{"compound": "CsYbI3", "space_group": "Pnma", "method": "r2SCAN+rVV10", "occupied I 5p band centre relative to the VBM [eV]": -4.24}